DFT results

At the r2SCAN+U level, LiV(PO4)F2 in P-1 (remark: the magnetic order is undecided) shows a magnetic moment of 1.00 μB/formula unit. At the PBEsol level, Zr$_2$Sn in #194 shows a total spin moment per formula unit of 0.00 μB. According to r²SCAN, KPt$_2$Cd$_4$ in #123 has a magnetic moment of 0.00 μB/formula unit. According to PBE, MnFe$_2$P in #82 has a total magnetic moment of 5.4 μB per formula unit. According to r2SCAN+rVV10, ZrNi$_2$Be$_3$ in #191 (remark: the magnetic order is undecided) has a magnetic moment per formula unit of 0.32 μB. At the LDA+SOC level, MnAu$_3$ in #221 (remark: not the ground state) shows a net magnetic moment per formula unit of 4.26 μB. According to r²SCAN, Na3SbO4 in P2/c has a total spin moment of 0.00 μB/formula unit. At the r²SCAN level, ferrous sulphate in #141 shows a total magnetic moment of 0.00 μB/formula unit. According to r²SCAN, Fe3GaSn2 in P6/mmm has a total spin moment per formula unit of 0.00 μB. At the MS1 level, IrCoPbO$_6$ in #162 shows a magnetic moment of 0.47 μB per formula unit. According to vdW-DF2, pyrochlore Y$_2$V$_2$O$_7$ has a magnetic moment of 2.00 μB/formula unit. At the revTPSS level, Nb$_2$VIr$_5$ in #38 (remark: another spin order may be lower) shows a total magnetic moment per formula unit of 1.02 μB. At the r²SCAN level, Ca2Bi2O5 in P-1 shows a magnetic moment per formula unit of 0.00 μB. According to PBE+U, NaLiMn$_2$O$_3$ in #19 has a magnetic moment per formula unit of 0.00 μB. At the r²SCAN level, TiAu2 in P2/m (remark: another spin order may be lower) shows a total spin moment of 1.51 μB per formula unit. At the r²SCAN level, Al$_4$SnTe$_4$ in #82 shows a total spin moment of 0.00 μB per formula unit. According to r²SCAN, BaZn2(PO4)2 in R-3 has a magnetic moment of 0.00 μB per formula unit. According to HSE06, EuRu$_2$Si$_2$ in #139 has a total magnetic moment per formula unit of 7.0 μB. At the r²SCAN level, CsPO2N2H4 in P43212 shows a net moment per formula unit of 0.00 μB. At the r2SCAN+rVV10 level, KCu$_2$VSe$_4$ in #40 shows a net magnetic moment per formula unit of 0.00 μB. At the HSE06 level, Fe$_2$Rh$_8$Zn$_2$SnPb$_3$ in #139 (remark: another spin order may be lower) shows a total magnetic moment of 8.65 μB/formula unit. According to r²SCAN, Te2Se in P63mc has a magnetic moment of 0.00 μB/formula unit. According to r²SCAN, spinel trizirconium tetranitride has a net moment per formula unit of 0.00 μB. According to PBEsol, LuNi$_5$ in #191 has a total magnetic moment of 1.43 μB per formula unit.